Simulation summary

## CaSnS2 in P4/mmm, tetragonal
BEEF-vdW results
cell volume (4 atoms): 99.17 Å³

## MoF5 in C2/m, monoclinic
HSE06+D3 results
remark: D3 may have made this false
volume of the unit cell: 696.0 Å³
number of atoms in the cell: 48
volume per atom: 14.50 Å³

## Ti3MoN4 in P-6m2
HSE06 results
unit cell volume (Z = 1): 76.64 Å³

## La3EuPo4 in Pm-3m
r2SCAN results
cell volume V (8 atoms): 295.0 Å³

## Pb6S5 in C2/m
MS-B86bl results
cell volume V: 617.6 Å³
number of formula units Z: 2

## Ba2InBiO6 in Fm-3m, cubic
HSE06 results
cell volume V (Z = 4): 601.9 Å³
volume per atom: 15.05 Å³

## Fe2CoNi in P2/m
PBE results
cell volume: 45.64 Å³
number of formula units Z: 1

## GaVO4 in Cmmm, orthorhombic
vdW-DF-C09 results
unit cell volume (Z = 2): 119.5 Å³

## CoNi2Cu5 in C2/m, monoclinic
PBEsol results
unit cell volume (Z = 2): 175.6 Å³

## LaAlO3 in I4/mcm, tetragonal
PBEsol results
volume of the unit cell: 216.4 Å³
number of formula units Z: 4
volume per atom: 10.82 Å³

## Ba2HgCuO4 in P4/mmm, tetragonal
PBEsol results
unit-cell volume (Z = 1): 144.3 Å³

## NaIn(CO3)2 in Pbcn, orthorhombic
HSE06 results
unit cell volume (40 atoms): 475.6 Å³

## La2PdGa10 in I4/mmm, tetragonal
PET-OMat-S (machine-learned potential) results
unit-cell volume: 525.7 Å³
number of formula units Z: 2

## CsRbAg6Te4 in C2/m
HISS results
volume of the unit cell: 942.5 Å³
number of atoms in the cell: 24
volume per atom: 39.27 Å³

## Li2B2H7(BH4) in P1, triclinic
PBE results
conventional cell volume (Z = 1): 140.8 Å³

## TaPt2Se4Te2 in C2/m, monoclinic
rVV10 results
unit cell volume (Z = 2): 453.9 Å³

## Co2NiSi6 in I4/mmm, tetragonal
PBEsol results
unit-cell volume: 226.7 Å³
number of formula units Z: 2
volume per atom: 12.59 Å³

## V2O5 in C2/m
rVV10 results
remark: doubtful: it relaxed to a cell whose proportions differ from the given one's by over 8%
cell volume V (Z = 2): 180.9 Å³

## Ca2Au2SeTeF2 in P4mm
r2SCAN results
volume of the unit cell (8 atoms): 155.5 Å³

## Ni4InAuZn2 in Cmmm, orthorhombic
r2SCAN results
cell volume: 210.1 Å³
number of formula units Z: 2

## ScGe2 in Fddd, orthorhombic
r2SCAN results
cell volume (24 atoms): 469.9 Å³

## MnCo2AlC in P4/mmm, tetragonal
r2SCAN results
unit-cell volume: 53.20 Å³
number of formula units Z: 1

## Au3VS2Te2 in Cmm2, orthorhombic
PET-MAD-S 1.6 (machine-learned potential) results
unit-cell volume: 430.0 Å³
number of formula units Z: 2

## Mg2CdPd3Zn2 in Immm
r²SCAN+rVV10 results
unit cell volume (Z = 2): 246.5 Å³

## NdPO4 in P21/c
r²SCAN0 results
unit cell volume (24 atoms): 290.6 Å³

## PaOsSb in F-43m, cubic
r2SCAN results
volume of the unit cell (Z = 4): 284.8 Å³

## TiO2 in P3_221, trigonal
PET-OMAD-S+D3(BJ) (machine-learned potential) results
cell volume: 151.4 Å³
number of formula units Z: 3

## Y2SiTe in R-3m, rhombohedral
HSE06 results
unit cell volume (hexagonal axes): 327.8 Å³
number of atoms in the cell: 12

## Ga4PAs2Bi in Amm2, orthorhombic
PET-OMAD-S (machine-learned potential) results
unit cell volume (16 atoms): 385.1 Å³
volume per atom: 24.07 Å³

## Si2GeC in P-4m2, tetragonal
GFN1-xTB (tight binding) results
unit cell volume (Z = 1): 65.24 Å³
volume per atom: 16.31 Å³

## PrNi2Pt3 in P6/mmm, hexagonal
r2SCAN results
conventional cell volume (Z = 1): 100.1 Å³
volume per atom: 16.68 Å³

## Nb6W5Mo in Immm, orthorhombic
r2SCAN results
unit cell volume: 402.2 Å³
number of atoms in the cell: 24